{"compound": "Hf3PdSi3", "space_group": "C2/m", "method": "MACE-MPA-0 (machine-learned potential)", "Hill shear modulus [GPa]": 81.60, "E_VRH [GPa]": 209.2, "ν_VRH": 0.282, "longitudinal wave speed cL in a polycrystal [km/s]": 5.126, "transverse wave speed cT in a polycrystalline solid [km/s]": 2.825, "Debye temperature ΘD from the average sound velocity [K]": 365.6}